Compound  Symmetry  System  Functional  Remark  Result
CoNiGe4  R-3m  uniaxial strain ε = -1% along [0001]  DFT (PBE)  -  D(E) averaged from about 0.2 eV below to about 0.2 eV above EF 0.323 states/eV per atom
CsHgCoF6  I-4m2  -  r2SCAN+U  -  mass density 5.39 g/cm³
SrCaMnAlO5  Cm  -  r2SCAN+U+rVV10  -  mass density 4.30 g/cm³
YSc4InN6  Cm  -  hybrid DFT (HSE06)  -  calculated electronic band gap 1.61 eV
BiSbSTe2  R3m  freestanding sheet, number of layers: 2  MACE-MPA-0+D3(BJ) (machine-learned potential)  -  energy of cleavage 0.44 J/m2
KIrS2  R-3m  -  DFT (r2SCAN)  -  mass density 6.14 g/cm³; cohesive energy (E_coh) 4.35 eV per atom
GaAl2NSb2  Cm  -  DFT (LDA)  -  mean atomic volume 20.5 Å³ per atom
NaGaSnO4  Pmmn  temperature: 300  Boltzmann equation in PET-MAD, on a structure that the potential relaxed and DFT didn't  -  coherence (tunnelling) conductivity normalised to total κL at 300 K (BTE, MLIP force constants) 9 %; 4ph share of the total scattering rate of heat-carrying phonons at 300 K (phonon BTE with an ML potential) 4 %; phonon mean free path at 50% cumulative lattice thermal conductivity at 300 K (BTE, machine-learning potential) 24.5 nm
ThSbSe  P4/nmm  -  r2SCAN+rVV10  -  calculated electronic band gap 0.00 eV
W2S3Se  Cm  freestanding sheet, number of layers: 2  r2SCAN+rVV10  doubtful: it includes the strain energy of another functional's geometry  energy of cleavage 0.36 J/m2
RbBe4Sb3  R-3m  -  DFT (r2SCAN)  -  magnetic moment per atom 0.00 Bohr magnetons per atom
LaAuGe  P63/mmc  -  DFT (PBE)  -  formation enthalpy -0.88 eV per atom
HB4O5F3  Pc  -  DFT (r2SCAN)  -  formation enthalpy -2.52 eV per atom
Hg11Te9  P3m1  -  DFT (r2SCAN)  -  mean atomic volume 35.1 Å³ per atom
Zn2Al2TaN5  Cmc21  -  DFT (r2SCAN)  -  electronic dielectric permittivity εel (r2SCAN meta-GGA) 5.63
Be2Cr3F13  R-3m  -  r2SCAN+U  -  formation enthalpy -3.17 eV per atom